DFT results

Ti$_3$GeO$_8$ (C222, no. 21), 600 K | r2SCAN meta-GGA | lattice thermal conductivity along the a axis within a single 100 nm grain: 5.4 W/mK | lattice thermal conductivity κ$_L$ of an individual 100 nm crystallite along the b axis: 3.1 W/mK | grain-interior phonon thermal conductivity parallel to c at 100 nm grain size: 5.3 W/mK
Ba$_5$TeSe$_4$ (Immm, no. 71), 600 K | r2SCAN+rVV10 | lattice thermal conductivity along the a axis within a single 100 nm grain: 1.9 W/mK | lattice thermal conductivity κ$_L$ of an individual 100 nm crystallite along the b axis: 1.9 W/mK | grain-interior phonon thermal conductivity parallel to c at 100 nm grain size: 1.5 W/mK